Formula & Symmetry & Method & Result \\
\hline
Sr2NiRhGe2 & Ibam & r2SCAN+rVV10 & mean Bader basin volume (Sr) 25.6 Å³; mean Bader basin volume (Ni) 14.3 Å³; mean Bader basin volume (Rh) 19.4 Å³; mean Bader basin volume (Ge) 30.0 Å³ \\
Pt$_2$AuZn$_6$ & C2/m, #12 & DFT (r2SCAN) & mean Bader basin volume (Pt) 19.9 Å³; mean Bader basin volume (Au) 18.5 Å³; mean Bader basin volume (Zn) 11.9 Å³ \\
NaSrB$_{12}$ & Fm-3m, #225 & DFT (r2SCAN) & mean Bader basin volume (Na) 9.0 Å³; mean Bader basin volume (Sr) 16.6 Å³; mean Bader basin volume (B) 9.9 Å³ \\
Sr2SiSe4 & Ama2 & r2SCAN+rVV10 & mean Bader basin volume (Sr) 20.1 Å³; mean Bader basin volume (Si) 8.2 Å³; mean Bader basin volume (Se) 37.3 Å³ \\
Zr$_2$CuAl & Amm2, #38 & DFT (r2SCAN) & mean Bader basin volume (Zr) 17.4 Å³; mean Bader basin volume (Cu) 21.5 Å³; mean Bader basin volume (Al) 18.4 Å³ \\
CuUSn$_2$S$_5$ & Cmc2$_1$, #36 & r2SCAN+rVV10 & mean Bader basin volume (Cu) 13.5 Å³; mean Bader basin volume (U) 18.2 Å³; mean Bader basin volume (Sn) 24.0 Å³; mean Bader basin volume (S) 26.2 Å³ \\
PdCu$_6$Ag & P4/mmm, #123 & DFT (r2SCAN) & mean Bader basin volume (Pd) 15.7 Å³; mean Bader basin volume (Cu) 11.7 Å³; mean Bader basin volume (Ag) 15.5 Å³ \\
NaTlSiO4 & Pnma & DFT (r2SCAN) & mean Bader basin volume (Na) 8.1 Å³; mean Bader basin volume (Tl) 16.2 Å³; mean Bader basin volume (Si) 2.9 Å³; mean Bader basin volume (O) 15.7 Å³ \\
Sr$_2$Cu$_2$HfS$_5$ & C2/m, #12 & DFT (r2SCAN) & mean Bader basin volume (Sr) 18.4 Å³; mean Bader basin volume (Cu) 12.8 Å³; mean Bader basin volume (Hf) 12.5 Å³; mean Bader basin volume (S) 26.3 Å³ \\
TlGeClF6 & P1 & DFT (r2SCAN) & mean Bader basin volume (Tl) 16.4 Å³; mean Bader basin volume (Ge) 5.5 Å³; mean Bader basin volume (Cl) 26.5 Å³; mean Bader basin volume (F) 13.9 Å³ \\
TaNbSe & P4/nmm & r2SCAN+rVV10 & mean Bader basin volume (Ta) 17.3 Å³; mean Bader basin volume (Nb) 15.8 Å³; mean Bader basin volume (Se) 23.4 Å³ \\
CaY2Mg & P4mm & DFT (r2SCAN) & mean Bader basin volume (Ca) 19.5 Å³; mean Bader basin volume (Y) 34.7 Å³; mean Bader basin volume (Mg) 38.9 Å³ \\
Ca$_2$LaZn$_2$In$_2$ & R-3m, #166 & DFT (r2SCAN) & mean Bader basin volume (Ca) 18.2 Å³; mean Bader basin volume (La) 25.2 Å³; mean Bader basin volume (Zn) 25.2 Å³; mean Bader basin volume (In) 40.1 Å³ \\
Ag$_2$AlF$_6$ & P2$_1$/c, #14 & DFT (r2SCAN) & mean Bader basin volume (Ag) 17.3 Å³; mean Bader basin volume (Al) 3.0 Å³; mean Bader basin volume (F) 13.9 Å³ \\
Cu3In3O8 & P21/c & DFT (r2SCAN) & mean Bader basin volume (Cu) 11.7 Å³; mean Bader basin volume (In) 11.7 Å³; mean Bader basin volume (O) 12.4 Å³ \\
TlMgVBr$_6$ & C2, #5 & r2SCAN+U+rVV10 & mean Bader basin volume (Tl) 32.5 Å³; mean Bader basin volume (Mg) 5.9 Å³; mean Bader basin volume (V) 10.4 Å³; mean Bader basin volume (Br) 37.6 Å³ \\
MgVP2O7 & P-1 & r2SCAN+U & mean Bader basin volume (Mg) 5.4 Å³; mean Bader basin volume (V) 10.6 Å³; mean Bader basin volume (P) 2.7 Å³; mean Bader basin volume (O) 14.3 Å³ \\
ZrTi$_2$Ga$_2$ & P4/mbm, #127 & DFT (r2SCAN) & mean Bader basin volume (Zr) 19.2 Å³; mean Bader basin volume (Ti) 12.8 Å³; mean Bader basin volume (Ga) 21.3 Å³ \\
Ba2Ca2P2O & I4/mmm & r2SCAN+rVV10 & mean Bader basin volume (Ba) 28.8 Å³; mean Bader basin volume (Ca) 13.1 Å³; mean Bader basin volume (P) 39.5 Å³; mean Bader basin volume (O) 15.2 Å³ \\
Mg$_4$NiCu & P4/mcc, #124 & DFT (r2SCAN) & mean Bader basin volume (Mg) 8.7 Å³; mean Bader basin volume (Ni) 35.8 Å³; mean Bader basin volume (Cu) 33.4 Å³ \\
K2Ni2Mo3O12 & P21/c & r2SCAN+U & mean Bader basin volume (K) 20.3 Å³; mean Bader basin volume (Ni) 8.8 Å³; mean Bader basin volume (Mo) 10.6 Å³; mean Bader basin volume (O) 16.1 Å³ \\
Zr$_2$CuGe$_2$ & C2/m, #12 & DFT (r2SCAN) & mean Bader basin volume (Zr) 15.6 Å³; mean Bader basin volume (Cu) 14.4 Å³; mean Bader basin volume (Ge) 20.3 Å³ \\
Sr$_2$Sn$_2$AsP & P4mm, #99 & r2SCAN+rVV10 & mean Bader basin volume (Sr) 19.6 Å³; mean Bader basin volume (Sn) 30.8 Å³; mean Bader basin volume (As) 37.3 Å³; mean Bader basin volume (P) 35.9 Å³ \\
Na$_2$RhTeO$_6$ & R3, #146 & DFT (r2SCAN) & mean Bader basin volume (Na) 8.3 Å³; mean Bader basin volume (Rh) 11.2 Å³; mean Bader basin volume (Te) 8.9 Å³; mean Bader basin volume (O) 14.8 Å³ \\